Simulation summary

With OFR2, we obtain for MgNiO2 [I41/amd, #141] (remark: not the ground state) a magnetic moment of 2.00 μB per formula unit.
With r²SCAN, we obtain for Re3OsN [Pmm2, #25] a magnetic moment of 0.00 μB per formula unit.